Simulation summary

- YNi4Sn (Cmmm): MACE-MPA-0 (machine-learned potential) cell volume V (12 atoms) 184.9 Å³
- PaBr4 (I41/amd): PBEsol volume of the conventional unit cell (Z = 4) 608.3 Å³
- CsLi2NbSe4 (P-42m): HSE06 unit cell volume (8 atoms) 314.5 Å³, volume per atom 39.31 Å³
- Au3Cu5 (Cmmm): r²SCAN cell volume (16 atoms) 221.2 Å³, volume per atom 13.83 Å³
- Sr2SbPO6 (Fm-3m): r²SCAN volume of the conventional unit cell (40 atoms) 493.2 Å³
- Hg3STe2 (Imm2): r²SCAN+D3(BJ)+SOC volume of the conventional unit cell (12 atoms) 374.1 Å³
- InGa3Te4 (P3m1): LDA unit cell volume 243.5 Å³, number of formula units Z 1
- NiPSe (P21/c): r²SCAN conventional cell volume (12 atoms) 191.3 Å³